Simulation summary

PBEsol gives In2B3N4P (Imm2) a unit cell volume of 210.2 Å³ and a number of formula units Z of 2.

AM05 predicts that LaAgPt2Al2 (Cccm) has a unit cell volume (24 atoms) of 440.8 Å³.

PBEsol predicts that YCuAl4Ge2 (R-3m) has a unit cell volume (hexagonal axes, 24 atoms) of 443.8 Å³.

HISS gives Cd4Cu4As3P (I4mm) a unit cell volume of 418.6 Å³ and a number of atoms in the cell of 24.

r2SCANh gives SrZn15SeS15 (Pc) a unit cell volume of 1306 Å³ and a number of atoms in the cell of 64.

PET-MAD-S 1.6 (machine-learned potential) gives zinc-blende CdSe (F-43m) a unit cell volume (8 atoms) of 230.8 Å³.

r2SCAN+rVV10 gives Rb2AgInBr6 (P2_1/c) a unit cell volume (Z = 2) of 630.0 Å³.

rev-vdW-DF2 gives In2ZrBr6 (Fm-3m) a unit cell volume of 1146 Å³ and a number of atoms in the cell of 36.

r2SCAN+U predicts that Ba7NiFe8As16O44 (Pm) has a unit cell volume of 1221 Å³ and a number of atoms in the cell of 76.

WC predicts that Ba2SrAu3O6 (C2/m) has a unit cell volume of 510.6 Å³ and a number of formula units Z of 2.

r2SCAN gives La12ScSn3 (P4/mmm) a unit cell volume (Z = 1) of 523.0 Å³ and a volume per atom of 32.69 Å³.

LAK gives In3GaP2As2 (Pmm2) a unit cell volume of 213.9 Å³, a number of atoms in the cell of 8 and a volume per atom of 26.74 Å³.